Computed values

Compound, Symmetry, Theory, Result, observed
LaRhAg, Pmma, r2SCAN, "lightness (L*) 78; color coordinate a* -1; CIELAB b* (+ yellow, − blue) 5; CIE 1976 a,b chroma 5", -
Ti8MoBi2, C2/m, r2SCAN, bulk modulus K 99 GPa, -
chalcopyrite CuInTe2, -, r2SCAN+rVV10, density ρ 6.04 g/cc; cohesive energy (E_coh) 3.28 eV/atom, "density = 6.1 g/cm³ (chalcopyrite), cohesive energy = 2.78 eV per atom (mass spectrometry)"
Cd2GaPN4, Pmn21, PET-OMat-S (machine-learned potential), frequency of the lowest Γ-point optical mode (negative values denote imaginary frequencies) 75.92 cm-1, -